First-principles data

[PET-OMat-S (machine-learned potential)] Au2SnBi (P-6m2): bulk modulus = 65 GPa